## La2MgHfO6 (space group R-3)
DFT (r2SCAN) results
DOS effective mass m_d* of the conduction band: 7.5 mₑ
conduction-band effective DOS at 300 K: 5.1e+20 per cm³
gap to the next-higher conduction band: 0.09 eV
m_h: 1.5 mₑ
m_dh*: 1.7 mₑ
valence band effective density of states N_v at 300 K: 5.6e+19 per cm³

## amorphous ZnSnO3, interstitial Cl, mean over sites, Fermi level at the valence band's top, against Cl2 molecules
DFT (r2SCAN) results
remark: the same calculation in HSE06 failed its lab check; a learned potential made the glass
defect formation energy (q = +1): 0.56 eV
defect formation energy (q = 0): 1.54 eV
defect formation energy (q = -1): 1.98 eV

## tetragonal TiAuAl2 (space group P4/mmm)
DFT (PBEsol) results
remark: without LO-TO splitting
highest Γ-point phonon frequency: 350 1/cm

## hexagonal TiSTe (space group P-6m2)
r²SCAN+D3(BJ) results
lowest optical-branch frequency at the BZ center (negative for an imaginary mode): -87.78 1/cm